Within DFT-r2SCAN, In8Pb2Sn (space group R-3m) is found to have a volume of the unit cell (hexagonal axes, 33 atoms) of 906.2 Å³. MnNbCo4 (space group F-43m) was studied in vdW-DF2, where its conventional cell volume equals 313.4 Å³, its number of atoms in the cell equals 24 and its volume per atom equals 13.06 Å³.